Calculated properties

compound & symmetry & case & method & remark & result & measured \\
\hline
K2Mg5Sn3 & #139 & - & HSE06 + spin-orbit coupling & - & undoped conductivity over relaxation time (a, 300 K) 27 ×10¹⁸ per Ω m s; undoped conductivity over relaxation time (a, 600 K) 40 ×10¹⁸ per Ω m s; undoped conductivity over relaxation time (a, 900 K) 54 ×10¹⁸ per Ω m s; undoped conductivity over relaxation time (c, 300 K) 1.7 ×10¹⁸ per Ω m s; undoped conductivity over relaxation time (c, 600 K) 2.1 ×10¹⁸ per Ω m s; undoped conductivity over relaxation time (c, 900 K) 2.3 ×10¹⁸ per Ω m s & - \\
Ba3Fe2TiO9 & P63mc & at 300 K & r²SCAN+U & - & cubic forces at classical thermal displacements percent of harmonic 16; four phonon percent of heat carrying phonons scattering 5; tunnelling percent of conductivity 18 & - \\
AgGaS5Zn3 & #1 & - & r2SCAN meta-GGA & - & elastic constant (C45) -0.1 GPa; elastic constant (C46) 0.2 GPa; elastic constant (C56) -0.1 GPa & - \\
Br4PbYb & #10 & - & r²SCAN+rVV10 & - & electrons per atom (filled shells, Pb 6s) 1.9; band centre from the valence band top (filled shells, Pb 6s) -9.46 eV; electrons per atom (filled shells, Pb 6p) 1.2; band centre from the valence band top (filled shells, Pb 6p) -5.79 eV; electrons per atom (filled shells, Yb 5d) 1.0; band centre from the valence band top (filled shells, Yb 5d) -5.38 eV & - \\
potassium yttrium double tungstate & #12 & - & HSE06 hybrid DFT & - & calculated least direct gap 5.20 eV; calculated band gap with spin-orbit coupling 5.16 eV; density 6.51 g/cm³; energy above competing phases 12 meV/atom & KYW2O8 (C2/c): band gap 4.3 eV (single crystal); KYW2O8 (wolframite type): density 6.56 g/cm³ \\
Ca2O4Ti & #62 & Ca on the Ti site, Δμ at the growth limit of lowest defect ΔH_f & r²SCAN with HSE06 band edges & further charges may be stable & formation energy with Fermi level at valence band top (charge +1) 2.98 eV; formation energy with Fermi level at valence band top (charge 0) 4.30 eV; formation energy with Fermi level at valence band top (charge -1) 5.58 eV; formation energy with Fermi level at valence band top (charge -2) 8.42 eV & - \\
BeNaTe3Ti & #11 & - & r²SCAN+rVV10 & - & site moments (Ti) 0.91 μB & - \\
FeAl3 & P42/mnm & - & r2SCAN meta-GGA & - & mean Bader basin volume (Fe) 33.7 Å³; mean Bader basin volume (Al) 9.1 Å³ & - \\
Ba2ZnSb2(010) (Ibam) covered by W5Si3(110) (I4/mcm) & - & - & r²SCAN+rVV10 & this method failed a lab check: work of separation & work of separation 1.45 J/m² & - \\
Rb2CaMgBi2 & P-4m2 & - & PET-OMat-S (machine-learned potential) & - & bulk modulus 17 GPa & - \\
BaCuPS4 & #82 & - & r²SCAN+rVV10 shifted to the HSE06 gap & - & refractive index at long wavelengths 2.28; electronic permittivity 5.18; refractive index at 589 nm 2.40; birefringence at long wavelengths 0.204; birefringence at 589 nm 0.231; Abbe number 13 & - \\
Ba2PaRb3S6 & #12 & - & r²SCAN+rVV10 & - & band centre from the valence band top (filled shells, Pa 5f) -0.65 eV; electrons per atom (filled shells, S 3p) 5.0; band centre from the valence band top (filled shells, S 3p) -1.00 eV & - \\
ordered Mg0.25Zn0.75Se & #215 & (2 1 0) surface & r2SCAN meta-GGA & - & surface energy 0.61 J/m² & - \\
CuGeHgNaSSe3 & #1 & at the lattice parameters of NaCuHgSnSSe3 & HSE06 hybrid DFT & - & calculated smallest direct gap 0.874 eV & - \\
Au2BaS4Sn & #20 & - & r²SCAN and r²SCAN+rVV10 & - & static dielectric constant 11.6 & - \\
InScYZn & #131 & - & r²SCAN+SOC & - & formation energy -0.47 eV per atom & - \\
Pd3FePt4 & P4/mmm & - & PET-OMat-S (machine-learned potential) & without LO-TO splitting & highest zone-center phonon frequency 240 cm⁻¹ & - \\
TlAm2Cl6 & P-31m & - & r²SCAN+rVV10 & - & calculated whole band gap of the insulating spin 4.90 eV & - \\
Li2Zr2Ir2SnGe & P-4m2 & - & r2SCAN meta-GGA & - & energy above hull 0.0 meV/atom; cohesive energy 5.32 eV/atom; density 9.97 g/cm³; formation energy with spin-orbit coupling -0.824 eV/atom & - \\
AsIn3Se4Zn & #1 & - & r²SCAN+rVV10 & - & electron density of states mass 0.12 m_e; effective density of conduction states at 300 K 1.1e+18 per cm³; distance to the next conduction band 2.50 eV; hole mass 0.64 m_e; hole density of states mass 1.2 m_e; effective density of valence states at 300 K 3.2e+19 per cm³ & - \\
MnO4Ta & #13 & (1 1 -1) surface, outermost layer O, subsurface O, O and MnTa & r²SCAN+U & - & surface energy 0.81 J/m² & - \\
C5FeSe5 & #15 & - & DFT-LDA & - & mean electron effective mass 3.53 electron masses & - \\
Y2AuB2 & Cmmm & - & r2SCAN meta-GGA & - & field gradient Vzz (Y) 6.12 ×10²¹ V/m²; field gradient's asymmetry (Y) 0.13; field gradient's asymmetry (B) 0.09 & - \\
Al9LaNi & #194 & - & r2SCAN meta-GGA & - & calculated band gap 0.00 eV & - \\
Y6N5 & C2/m & - & r2SCAN meta-GGA & - & electrons outside the atoms per formula unit 0.70 & - \\
CoF7NiSc & #2 & - & r²SCAN+U & the magnetic order is undecided & largest atomic moment 2.62 μB; magnetisation 0.29 T; lead of parallel spins over the best other order -9 meV per magnetic atom & - \\
O6PtScTa & #102 & - & r2SCAN meta-GGA & - & electron Frohlich coupling 1.28; electron polaron binding 95 meV; electron polaron mass 0.86 m_e; hole Frohlich coupling 2.88; hole polaron binding 221 meV & - \\
AlCr2S4 & Fd-3m & - & r2SCAN meta-GGA & - & interband ε2 (3 eV) 2.5; interband ε2 (5 eV) 8.3 & - \\
PrRbSe2 & #166 & - & r²SCAN+rVV10 & - & rms displacement along one axis at 0 K (Rb) 0.052 Å; rms displacement along one axis at 0 K (Pr) 0.037 Å; rms displacement along one axis at 0 K (Se) 0.044 Å & - \\
SrVF7 & P21/m & - & r²SCAN shifted to the HSE06 gap & - & onset of direct absorption at 1 per μm 4.35 eV; calculated onset above band gap 0.12 eV; onset of direct absorption at 10 per μm 4.99 eV; direct absorption at 589 nm 0.00 per μm; efficiency of an ideal solar cell 0.5 μm thick by direct absorption 0.0 % & - \\
O12Pu3Rb2Ru & #3 & - & r2SCAN meta-GGA & - & energy above hull 98 meV/atom; cohesive energy 5.17 eV/atom; density 6.29 g/cm³; formation energy with spin-orbit coupling -2.379 eV/atom & - \\
Cu2TiSe3 & C2/m & Mg on Cu's site, site 4i at 0.04 0 0.16, in the growth that favours it most & r²SCAN with HSE06 band edges & further charges may be stable & formation energy with Fermi level at valence band top (charge +1) 0.51 eV; formation energy with Fermi level at valence band top (charge 0) 1.25 eV & - \\